Calculated properties

crystal; space group; functional; result
InNbS4; #187; PBE+D3(BJ); "unit cell volume (6 atoms) 120.3 Å³; volume per atom 20.05 Å³"
Ru2PtNi; Pmmm; vdW-DF-C09; "unit cell volume (4 atoms) 52.70 Å³; volume per atom 13.18 Å³"